formula  symmetry  system  functional  remark  adsorption energy of H by HSE06+D4 [eV]
Cs1 Se3 Sn1  P-1  (0 1 0) slab  the study of adsorption in HSE06+D4 (starting from r2SCAN+rVV10's structures)  at this coverage  0.93